Calculated properties

At the PET-OMAD-S (machine-learned potential) level, Hf₃Ge₂ in P4/mbm, #127 shows a unit cell volume of 183.7 Å³, a number of atoms in the cell of 10 and a volume per atom of 18.37 Å³. At the MACE-MPA-0 (machine-learned potential) level, In₃Al₂P₂As₃ in R3m, #160 shows a volume of the conventional unit cell (hexagonal axes, 30 atoms) of 771.9 Å³. According to LDA, Nb5Mo in P-3m1 has a unit cell volume of 101.7 Å³, a number of atoms in the cell of 6 and a volume per atom of 16.95 Å³. According to PET-MAD-S 1.6 (machine-learned potential), Sr₃Ca₃SnSi₂ in P-62c, #190 has a volume of the conventional unit cell of 572.4 Å³ and a number of atoms in the cell of 18. At the PBEsol level, ZrGaSe in P4/nmm, #129 shows a cell volume (Z = 2) of 112.4 Å³. According to r²SCAN+rVV10, 1T-CoSe₂ has a unit cell volume (3 atoms) of 53.22 Å³. At the r2SCAN level, CsSrHf₆N₉ in P312, #149 shows a conventional cell volume of 253.3 Å³, a number of formula units Z of 1 and a volume per atom of 14.90 Å³. According to SOGGA, Cu₂Ag₂Al₃ in P1, #1 has a unit-cell volume (Z = 1) of 100.3 Å³.